Simulation summary

[DFT-r2SCAN] LuRhZn4 (F-43m): per-atom electron population of the occupied Lu(5d) states = 2.9, centroid of the occupied Lu 5d PDOS (E_VBM = 0) = -3.15 eV, per-atom electron population of the occupied Lu(4f) states = 14, centroid of the occupied Lu 4f PDOS (E_VBM = 0) = -5.08 eV, per-atom electron population of the occupied Rh(4d) states = 8.6, centroid of the occupied Rh 4d PDOS (E_VBM = 0) = -2.52 eV
[DFT-r2SCAN] Hf6FeSi2 (P-62m): per-atom electron population of the occupied Hf(5d) states = 3.1, occupied Hf 5d band center relative to the Fermi level = -1.87 eV, per-atom electron population of the occupied Fe(3d) states = 6.8, occupied Fe 3d band center relative to the Fermi level = -2.33 eV, per-atom electron population of the occupied Si(3p) states = 3.1, occupied Si 3p band center relative to the Fermi level = -2.87 eV
[r2SCAN+rVV10] PtTeBr2 (P-1): per-atom electron population of the occupied Pt(5d) states = 8.9, centroid of the occupied Pt 5d PDOS (E_VBM = 0) = -2.83 eV, per-atom electron population of the occupied Te(5s) states = 1.9, centroid of the occupied Te 5s PDOS (E_VBM = 0) = -11.22 eV, per-atom electron population of the occupied Te(5p) states = 3.6, centroid of the occupied Te 5p PDOS (E_VBM = 0) = -3.82 eV
[DFT-r2SCAN] La2AgAu2 (P4/mbm): per-atom electron population of the occupied Au(5d) states = 9.5, occupied Au 5d band center relative to the Fermi level = -5.18 eV
[DFT-r2SCAN] Ca2PdCu2 (Immm): per-atom electron population of the occupied Pd(4d) states = 9.6, occupied Pd 4d band center relative to the Fermi level = -3.04 eV, per-atom electron population of the occupied Cu(3d) states = 9.8, occupied Cu 3d band center relative to the Fermi level = -3.02 eV
[DFT-r2SCAN] Fe2Co (Cmmm): per-atom electron population of the occupied Fe(3d) states = 6.7, occupied Fe 3d band center relative to the Fermi level = -2.72 eV, per-atom electron population of the occupied Co(3d) states = 7.7, occupied Co 3d band center relative to the Fermi level = -2.91 eV
[DFT-r2SCAN] BaGd2ZnO5 (Pnma): per-atom electron population of the occupied Zn(3d) states = 9.9, centroid of the occupied Zn 3d PDOS (E_VBM = 0) = -5.13 eV, per-atom electron population of the occupied O(2p) states = 5.1, centroid of the occupied O 2p PDOS (E_VBM = 0) = -2.05 eV
[DFT-r2SCAN] Ni5SbAs (P4/mmm): per-atom electron population of the occupied As(4s) states = 1.6, occupied As 4s band center relative to the Fermi level = -13.02 eV, per-atom electron population of the occupied As(4p) states = 3.9, occupied As 4p band center relative to the Fermi level = -5.43 eV